DFT results

At the r2SCAN+rVV10 level, NH3BH3 in Cmc2_1, No. 36 shows a rms displacement along one axis at 0 K (N) of 0.084 Å, a rms displacement along one axis at 0 K (H) of 0.163 Å and a rms displacement along one axis at 0 K (B) of 0.085 Å.

At the r2SCAN+rVV10 level, C4H8CuF2N2O2 in P2_1/c, No. 14 shows a rms displacement along one axis at 0 K (N) of 0.073 Å, a rms displacement along one axis at 0 K (H) of 0.138 Å, a rms displacement along one axis at 0 K (Cu) of 0.049 Å, a rms displacement along one axis at 0 K (C) of 0.074 Å, a rms displacement along one axis at 0 K (O) of 0.069 Å and a rms displacement along one axis at 0 K (F) of 0.073 Å.

At the DFT (r2SCAN) level, BaVO6As in P2_1/c, No. 14 shows a rms displacement along one axis at 0 K (Ba) of 0.039 Å, a rms displacement along one axis at 0 K (V) of 0.040 Å, a rms displacement along one axis at 0 K (As) of 0.037 Å and a rms displacement along one axis at 0 K (O) of 0.062 Å.

At the r2SCAN+rVV10 level, churchite-type YPO4·2H2O shows a rms displacement along one axis at 0 K (Y) of 0.036 Å, a rms displacement along one axis at 0 K (H) of 0.135 Å, a rms displacement along one axis at 0 K (P) of 0.041 Å and a rms displacement along one axis at 0 K (O) of 0.063 Å.

According to DFT (r2SCAN), the silver scandium gallium sulfide Ag2ScGaS4 in I-4, No. 82 has a rms displacement along one axis at 0 K (Ag) of 0.058 Å, a rms displacement along one axis at 0 K (Sc) of 0.051 Å, a rms displacement along one axis at 0 K (Ga) of 0.047 Å and a rms displacement along one axis at 0 K (S) of 0.056 Å.

According to r2SCAN+U, the calcium iron fluoride CaFeF5 in P2_1/c, No. 14 has a rms displacement along one axis at 0 K (Ca) of 0.048 Å, a rms displacement along one axis at 0 K (Fe) of 0.040 Å and a rms displacement along one axis at 0 K (F) of 0.070 Å.

At the DFT (r2SCAN) level, the nickel iron selenide Ni2FeSe4 in C2/m, No. 12 shows a rms displacement along one axis at 0 K (Ni) of 0.044 Å, a rms displacement along one axis at 0 K (Fe) of 0.051 Å and a rms displacement along one axis at 0 K (Se) of 0.042 Å.

According to r2SCAN+U, Cr2TeO6 in P42/mnm has a rms displacement along one axis at 0 K (Cr) of 0.035 Å, a rms displacement along one axis at 0 K (Te) of 0.026 Å and a rms displacement along one axis at 0 K (O) of 0.051 Å.